Formula, Space group, Method, Result
indium tungsten oxide (InWO4), Cmmm, r²SCAN+U, cell volume 145.3 Å³; number of formula units Z 2
Zr3HfTi2Ge2Si, Amm2, rMS-RPBEl, cell volume (18 atoms) 334.2 Å³
CuIn2PSe2, I-4m2, PBEsol, cell volume (Z = 2) 294.4 Å³
MnAs2, Pnnm, LDA, cell volume 90.07 Å³; number of formula units Z 2; volume per atom 15.01 Å³
C20H16Br4InS8Se8, P-1, rVV10, cell volume (Z = 2) 1821 Å³
thallium hafnium telluride (TlHfTe2), P3m1, r2SCAN, cell volume (4 atoms) 133.4 Å³
Fe2RhPd, P4mm, r2SCAN, cell volume 53.92 Å³; number of atoms in the cell 4
gallium(III) phosphate (GaPO4), I-4, r2SCAN, cell volume (Z = 2) 178.3 Å³
Ga4NAs3, R3m, PBEsol, "cell volume (hexagonal axes, 24 atoms) 485.5 Å³"
beryllium cadmium oxide (BeCdO2), Pmn21, PBEsol+D3(BJ)-ATM, cell volume (8 atoms) 80.00 Å³
La2Au3Sb, Fmmm, r2SCAN, cell volume (48 atoms) 1219 Å³; volume per atom 25.40 Å³
Ru-Pt-Ga compound Ru2PtGa3, P4/mmm, PET-OMAD-S (machine-learned potential), cell volume 82.22 Å³; number of formula units Z 1
sodium lithium silver chloride (Na2LiAgCl4), R-3m, PBEsol, cell volume (hexagonal axes) 482.5 Å³; number of formula units Z 3
NaCu2PSe3S, Cm, PET-OMAD-S (machine-learned potential), cell volume (16 atoms) 333.8 Å³
Ag-Cu-Sn compound AgCuSn2, P-3m1, PET-OMat-S (machine-learned potential), cell volume (Z = 1) 87.02 Å³; volume per atom 21.75 Å³
SrZn(CO3)2, I-42d, r2SCAN, cell volume (40 atoms) 541.2 Å³
lanthanum manganese iridium germanide (La2MnIr4Ge3), P-4m2, r2SCAN, cell volume (10 atoms) 186.7 Å³
strontium rhodium oxide (Sr3Rh2O7), Pbcn, r2SCAN, cell volume 627.4 Å³; number of formula units Z 4
lithium copper vanadium fluoride (LiCuVF7), C2, r²SCAN+U, cell volume 449.6 Å³; number of formula units Z 4
YSc4N5, Immm, r2SCAN, cell volume 242.6 Å³; number of formula units Z 2
SrIrO6I, P312, HSE06, cell volume (Z = 1) 127.2 Å³
cesium sodium copper iodide (CsNaCuI3), Cmcm, r²SCAN+rVV10, cell volume (24 atoms) 861.6 Å³; volume per atom 35.90 Å³
alpha-K2Hg3Sn2S8, -, PBE0, cell volume (60 atoms) 1744 Å³
Sr2SnO2S2, C2/m, HSE06, cell volume 278.7 Å³; number of formula units Z 2